DFT results

optB88-vdW gives trigonal Ba2Bi2Te5 (#164) a volume of the unit cell (9 atoms) of 365.0 Å³.
r2SCAN+rVV10 predicts that TcClF3 (P21/c) has a volume of the conventional unit cell (20 atoms) of 323.6 Å³.
DFT (r2SCAN) predicts that cubic LiScAl2 (#225) has a cell volume of 284.0 Å³ and a number of formula units Z of 4.
DFT (r2SCAN) gives monoclinic Ca6Si2O (#14) a unit-cell volume (Z = 2) of 447.7 Å³.
DFT (r2SCAN) gives Mo4Cr2Zn3C3 (C2/c) a volume of the unit cell (48 atoms) of 606.7 Å³.
DFT (PBEsol) gives monoclinic Cs2Mg2Au2Se3S (#8) a cell volume of 564.0 Å³ and a number of formula units Z of 2.
DFT (r2SCAN) gives triclinic NaPb2LaSnSe5 (#1) a cell volume V (Z = 2) of 577.2 Å³.
SevenNet-0 (machine-learned potential) predicts that rhombohedral ZnHg3Te4 (#160) has a volume of the conventional unit cell (hexagonal axes) of 838.6 Å³, a number of formula units Z of 3 and a volume per atom of 34.94 Å³.